{"compound": "HfBe", "space_group": "Cmmm", "method": "PBE", "density of states within about 0.4 eV of the Fermi level [states/eV per atom]": 0.301}